Simulation summary

* o-HfO2 (space group Pca21, #29): PET-OMat-S (machine-learned potential) cell volume V (12 atoms) 135.0 Å³
* AuLaYZn (space group F-43m, #216): PET-MAD-S 1.6 (machine-learned potential) cell volume V 393.0 Å³, number of formula units Z 4, volume per atom 24.56 Å³
* CuInTe2 (space group I-42d): PET-MAD-S 1.6 (machine-learned potential) cell volume V (16 atoms) 484.5 Å³
* Ca4SnGeTe6 (space group C2/m): LDA cell volume V 714.3 Å³, number of formula units Z 2
* Ni5Pr (space group P6/mmm, #191): rVV10 cell volume V (Z = 1) 87.12 Å³, volume per atom 14.52 Å³
* F6FrOs (space group R-3m, #166): r2SCAN+D3(BJ)-ATM cell volume V (hexagonal axes) 462.6 Å³, number of atoms in the cell 24, volume per atom 19.28 Å³
* Pt2Co3Cu3 (space group C222): rev-vdW-DF2 cell volume V (Z = 2) 197.8 Å³
* Cs2CuRb3Sb2 (space group R3m, #160): r2SCAN cell volume V (hexagonal axes) 998.1 Å³, number of formula units Z 3